MgB2C2 (Cmce, no. 64), samarium on the magnesium site, frac. coords [0, 0.22, 0.49], Wyckoff symbol 8f / r2SCAN with HSE06 band edges / zero-phonon energy for hole capture at a centre of charge 0 1.38 eV / Franck-Condon shift d_FC for capture of a hole by a center of charge 0 0.17 eV / ⟨ħω⟩ (h⁺ capture, initial q = 0) 79 meV / lower-bound Huang-Rhys factor for capture of a hole by the defect with charge 0 2.1 / classical hole capture barrier from the configuration coordinate diagram (initial charge 0) 2.20 eV / PL band maximum ħω_max for radiative capture of a VBM hole in charge state 0 1.21 eV
SrZn2As2 (P-3m1, no. 164), iron on the zinc site / r2SCAN with HSE06 band edges / charge-state transition level (0/+1) referenced to the VBM 0.17 eV / charge-state transition level (0/+1) under the CBM 0.97 eV / charge-state transition level (-1/0) referenced to the VBM 0.85 eV / charge-state transition level (-1/0) under the CBM 0.29 eV
LiBiSnTe3 (P3m1, no. 156) / HSE / calculated bandgap energy 0.81 eV
RbUTaO6 (Imma, no. 74) / r²SCAN / energy separation between the two highest valence bands 0.00 eV